DFT results

HfZrS₂Te₂, 2D form, +1.5% uniaxial strain in its plane, at right angles to a shortest lattice vector / r2SCAN+rVV10 (remark: doubtful) / work function 5.06 eV
perovskite cesium calcium fluoride / r2SCAN+SOC / valence split off energy 0.031 eV / valence spin splitting 0.00 meV / valence spin splitting coefficient α 0.00 eV Å / conduction spin splitting 0.00 meV / conduction spin splitting coefficient α 0.00 eV Å
orthorhombic Sr2Ge (space group Pnma), electrons / r2SCAN+SOC (remark: The undoped crystal's own electrons and holes change the coefficient by 10 μV/K or more up to 10¹⁹ per cm³ at 900 K, and the second set's often at heavier doping and lower temperature too. Those values hang on the gap, and on giving electrons and holes the same relaxation time. r2SCAN usually makes a gap too narrow) / Seebeck coefficient at 900 K (doping 1e+18 per cm³) -323 μV/K / Seebeck coefficient at 900 K (doping 1e+19 per cm³) -330 μV/K / Seebeck coefficient at 900 K (doping 1e+20 per cm³) -180 μV/K / Seebeck coefficient at 900 K (doping 1e+21 per cm³) -109 μV/K
CuNb₃O₈ (space group P2₁/c, #14) / r²SCAN / hydrostatic bulk modulus 138 GPa
SrAl₃AmO₇ (space group Cmm2, #35) / r²SCAN / energy above hull 13 meV/atom / cohesive energy 6.20 eV/atom / density 5.44 g/cm³ / formation energy with spin-orbit coupling -3.317 eV/atom
Cu2MnGeS4 (space group I-42m), at 600 K / r²SCAN / frequency below which heat is carried (50%) 41 cm-1 / frequency below which heat is carried (90%) 73 cm-1
Ba₆Sc₂W₃O₁₈ (space group R-3m, #166) / HSE / electronic permittivity 4.27 / refractive index 2.07 / birefringence 0.060 / reflectance below the gap 0.121 / electronic polarisability 50.8 Å³ per formula unit
Mn6CN (space group R-3) / r²SCAN / largest spin moment within a sphere 3.13 μB
LaRh₂Ge₂(1 0 3) (space group I4/mmm, #139), top layer Rh, then Ge / r²SCAN / outer atoms move out from slab middle (Rh) -0.45 Å
Rb₂ZnHgF₆ (space group Fm-3m, #225) / HSE / theoretical smallest direct gap 3.707 eV
CsRbTl2I8 (space group I-4) / r2SCAN+rVV10 / energy above hull 57 meV/atom / cohesive energy 2.30 eV/atom / density 4.74 g/cm³ / formation energy with spin-orbit coupling -0.796 eV/atom
Rb₃YU₂Te₆ (space group C2/m, #12) / r2SCAN+rVV10 / nearest neighbours (Y–Te) 3.12 Å / nearest neighbours (U–Te) 3.19 Å / nearest neighbours (Rb–Te) 3.61 Å
Mg₅AlSn₄ (space group P4/mmm, #123) / r²SCAN / permittivity at 633 nm (ε1) -14 / permittivity at 633 nm (ε2) 34
InSn2S4 (space group P21/m) / r2SCAN+rVV10 / volume 23.2 Å³ per atom
Y₃IrO₆(21-34) (space group R-3, #148), top layer YO₂, then YIrO₂ / r²SCAN / outer atoms move out from slab middle (Y) -0.34 Å
TiSn9O20 (space group C2/m), (10-1) surface, ending in 5 O over TiSn9O10, from the bulk band edges / r²SCAN / surface ionization energy 7.98 eV
Ca₆Co₃RhO₁₂ (space group P-1, #2) / HSE / sizes of the largest moments within atomic spheres (Co) 2.52 μB / sizes of the largest moments within atomic spheres (Rh) 0.86 μB / sizes of the largest moments within atomic spheres (O) 0.10 μB
CsNaZnS2 (space group C2/c) / r2SCAN+rVV10 / electron mass (at 12° from c) 0.27 m_e / electron mass (at 12° from the normal to the bc plane) 0.29 m_e / electron mass (along b) 0.31 m_e
Rb₂O (111) [Fm-3m]/GeO₂ (10-10) [P3₁21] junction / r2SCAN+rVV10 / shortest distance across 1.74 Å / interface dipole -4.16 eV
CoFe₂Ni₉ (space group P4/mmm, #123), on the lattice of CoPd2Ni9 / PBEsol+DMFT / largest lasting moment of a d shell in the paramagnet 2.601 μB / largest instantaneous moment of a d shell 2.799 μB
Zr2Pd2GaBi (space group I-42d), (110) surface, ending in Zr2Pd2GaBi over Zr2Pd2GaBi, from the bulk band edges / r²SCAN / surface ionization energy 4.18 eV
Cs₄K₂BiAs (space group P-6m2, #187) / r2SCAN+rVV10 shifted to the HSE06 gap / theoretical onset above band gap 0.38 eV / onset of direct absorption at 10 per μm 1.63 eV / direct absorption at 589 nm 29 per μm / efficiency of an ideal solar cell 0.5 μm thick by direct absorption 12.6 %
Li₅PS (space group P4/mmm, #123), +0.8% uniaxial strain along [001] / GGA-PBEsol / lowest optical phonon at the zone centre (negative if imaginary) 168.4 cm⁻¹ / mean electronic relative permittivity 5.821 / long-wavelength refractive index (mean over directions) 2.413 / birefringence (extraordinary less ordinary index) -0.007
Pt₇GaGe₂ (space group I4/mmm, #139) / r²SCAN / field gradient Vzz (Ga) -0.97 ×10²¹ V/m² / field gradient's asymmetry (Ga) 0.00 / quadrupole coupling size (Ga) 4.03 MHz / highest NQR line (Ga) 2.01 MHz / field gradient's asymmetry (Ge) 0.00
Mg₂LaInSi (space group I4mm, #107) / r²SCAN / resistivity from phonons at 300 K (in the basal plane) 79.42 μΩ cm / resistivity from phonons at 300 K (along c) 46.94 μΩ cm / electron-phonon coupling constant λ 0.723 / electrons' mean free path at 300 K 3.474 nm
ScSiTe₃ (space group R-3, #148), temperature: 600, bands: hse06, carriers: electrons, doping: 19 / r2SCAN's bands fitted to HSE06's (with spin-orbit coupling) / band gap of the bands used, in HSE06 with spin-orbit coupling 1.05 eV
Ag6MnBr12 (space group R-3) / r2SCAN+U+rVV10 / electrons per atom (filled shells, Ag 4d) 9.7 / band centre from the Fermi level (filled shells, Ag 4d) -3.21 eV / electrons per atom (filled shells, Mn 3d) 5.2 / band centre from the Fermi level (filled shells, Mn 3d) -3.76 eV / electrons per atom (filled shells, Br 4p) 5.4 / band centre from the Fermi level (filled shells, Br 4p) -2.49 eV
Cu₁₃Al₂SnS₁₆(0 1 1) (space group Pmm2, #25) / r²SCAN / surface energy 0.40 J/m²
SrCa₂Fe₆As₆ (space group C2/m, #12) / r²SCAN / shear modulus 27 GPa / Young's modulus 70 GPa
InIrSe₃ (space group C2/m, #12) / r²SCAN / r2SCAN gap without the coupling 0.36 eV
ZrTaNb (space group P3m1, #156) / HSE / theoretical band gap 0.00 eV
Ti4CrBi2 (space group I4/mcm) / r2SCAN+rVV10, with independent particles / film's extinction coefficient k at 365 nm 3.04 / film's refractive index n at 365 nm 3.16